Compound & Symmetry & System & experiment & Functional & Result \\
\hline
Al1 Sc2 Si2 & P4/mbm & - & - & DFT-r2SCAN & ΔE_f -0.74 eV atom⁻¹ \\
Al1 Ca2 O6 Rh1 & P21/c & - & - & DFT-r2SCAN & average volume per atom 10.7 Å3/atom \\
(100)-oriented In1 Ni2 Sc2 surface & P4/mbm & top layer Sc, then Ni & - & DFT-r2SCAN & γ_surf 1.58 J/m2 \\
α-NbO2 & I41/a & - & static permittivity 28 (low-temperature phase (distorted rutile), in the basal plane, 298 K, IR reflectance oscillator fit) & BLYP & static dielectric constant ε_0 35.4 \\
Ca1 Cu3 O4 & Cmmm & -1.5% uniaxial strain along [010], other dimensions held & - & MACE-MPA-0 (machine-learned potential) & energy relative to the unstrained structure 2.912 meV/atom; applied uniaxial stress (σ > 0 for tension) -5.119 GPa \\
C12H14N2O & P-1 & - & - & r2SCAN+rVV10 shifted to the HSE06 gap & calculated energy difference ΔE (absorption onset minus band gap) 0.04 eV; direct absorption edge (α = 10 μm⁻¹) 3.63 eV; 589 nm absorption coefficient due to k-conserving transitions 0.00 per μm; theoretical maximum power conversion efficiency of a 0.5 μm thick solar cell from direct absorption 15.0 % \\
Mo1 O6 Rb2 Se1 & Pnma & - & - & DFT-HSE06 & calculated VBM–CBM gap 4.45 eV \\
BeInAlS4 & I-4 & - & - & DFT-r2SCAN & crystallographic density D_x 3.18 g/cc; decomposition energy (negative if stable) 16 meV/atom; atomization energy per atom 4.15 eV atom⁻¹ \\
F2 O1 Sc2 Se1 & R-3m & - & - & r2SCAN+rVV10 & ΔE_f -3.45 eV atom⁻¹ \\
Pm-3m TiRe(110) on Fm-3m Rh(110) & - & - & - & r2SCAN+rVV10 & interfacial work of separation 5.34 J/m2; minimum interfacial distance 2.42 Å; Φ(TiRe) − Φ(Rh) 0.227 eV \\
Ge1 Si4 Sn1 & P3m1 & - & - & TM & ΔE_f 0.10 eV atom⁻¹ \\
H8 Na2 Pt1 & C2/m & - & - & DFT-r2SCAN & calculated direct band gap 5.00 eV; calculated E_g^SOC 4.66 eV \\
PbFCl-type SrClF & - & - & - & PBE+D3 & calculated direct band gap 5.90 eV \\
Nb2Ga3Al4 & C2/m & - & - & DFT-r2SCAN & unscreened Drude ħω_p 2.70 eV; lowest unscreened intraband plasma energy over electric-field directions 2.56 eV; energy of the lowest plasmon mode 16.96 eV; solar absorptance α_s (opaque) 47 %; visible light transmittance of a 10 nm film 14 %; width of the photon-energy range with hyperbolic dispersion 0.00 eV \\
O10 P2 Ra2 U1 & C2/m & - & - & DFT-r2SCAN & formation energy relative to the convex hull 0.0 meV/atom; atomization energy per atom 5.98 eV atom⁻¹; crystallographic density D_x 6.09 g/cc; formation energy with SOC -3.085 eV atom⁻¹ \\
Ba1 Rh1 Zn3 & C2/m & - & - & DFT-r2SCAN & density of electronic states at ε_F 0.51 per eV per atom \\